With DFT-r2SCAN, we obtain for the (10-10) facet of Fe2Rh3Zn [P-3m1] a γ_surf of 2.44 J/m^2.
With DFT-PBEsol, we obtain for the (3 1 -1) facet of U2Cr2C3 [C2/m] (no spin) a γ_surf of 2.15 J/m^2.
With DFT-r2SCAN, we obtain for the (1 0 1) facet of Zr4Ag [I4/mmm] (9.4 Å film) (remark: doubtful: it includes the strain energy of another functional's geometry) a γ_surf of 1.80 J/m^2.
With DFT-r2SCAN, we obtain for the (0 0 1) facet of FeCoP [Pnma] a γ_surf of 1.98 J/m^2.
With DFT-r2SCAN, we obtain for the (0 0 1) facet of Ti2VC2 [C2/m] (terminated by V over TiC) a γ_surf of 2.53 J/m^2.
With r2SCAN+rVV10, we obtain for the (11-20) facet of La2LuScO6 [P3m1] (3.7 Å film) a γ_surf of 0.93 J/m^2.
Calculations on the (0 1 1) facet of vanadium(IV) oxide(M1) with DFT-r2SCAN yield a γ_surf of 0.31 J/m^2.
With DFT (LDA), we obtain for the (110) surface of CoCuAl2 [Fm-3m] (4.1 Å film) (remark: doubtful: it includes the strain energy of another functional's geometry) a γ_surf of 1.81 J/m^2.
With DFT-r2SCAN, we obtain for the (0 1 0) facet of BaPb [Cmcm] (terminated by Ba over Pb) a γ_surf of 0.28 J/m^2.
With r2SCAN+rVV10, we obtain for the (211) surface of K2AlF5 [P4/mmm] a γ_surf of 0.46 J/m^2.
With MACE-MPA-0 (machine-learned potential), we obtain for the (1 1 0) facet of Mg3AgCu2 [P4/mmm] (6.6 Å film) a γ_surf of 0.87 J/m^2.
Calculations on the (11-20) surface of WB2 [R-3m] (9.0 Å film) with DFT-HSE06 (remark: doubtful: it includes the strain energy of another functional's geometry) yield a γ_surf of 3.26 J/m^2.
With DFT-r2SCAN, we obtain for the (023) surface of Er4CdS2 [Cmcm] a γ_surf of 1.08 J/m^2.
Calculations on the (3 1 0) facet of Nb21S8 [I4/m] (terminated by Nb over Nb and Nb) with DFT-r2SCAN yield a γ_surf of 1.80 J/m^2.
Calculations on the (10-11) facet of Sc2SbTe [P6_3/mmc] (terminated by a half layer of Sb over Te) with r2SCAN+rVV10 yield a γ_surf of 1.05 J/m^2.
Calculations on the (1 1 0) facet of Mg3Sc4Al [P4/mmm] (12.3 Å film) with PET-MAD-S 1.6 (machine-learned potential) yield a γ_surf of 1.21 J/m^2.
Calculations on the (112) surface of SrPd2As2 [I4/mmm] with DFT-r2SCAN yield a γ_surf of 0.77 J/m^2.
With DFT-r2SCAN, we obtain for the (02-21) facet of Li3Sc5O8 [R-3m] a γ_surf of 1.37 J/m^2.
With PET-MAD-S 1.6 (machine-learned potential), we obtain for the (11-20) facet of CsScCdBr6 [P312] (14.0 Å film) a γ_surf of 0.16 J/m^2.
Calculations on the (3 3 1) facet of Ta3Al2Si4 [Fddd] with DFT-r2SCAN yield a γ_surf of 2.15 J/m^2.
Calculations on the (112) surface of scheelite-type YVO4 [I41/a] with DFT-r2SCAN yield a γ_surf of 1.03 J/m^2.
With r2SCAN+U, we obtain for the (1 0 0) facet of PbMg24Ni7O32 [Pm-3m] a γ_surf of 0.69 J/m^2.
With DFT-r2SCAN, we obtain for the (21-30) surface of ScAg3In2 [P-62m] a γ_surf of 0.61 J/m^2.
With DFT-r2SCAN, we obtain for the (100) surface of BiNb2O6F [Imma] (remark: perhaps lowered by a distortion) a γ_surf of 0.70 J/m^2.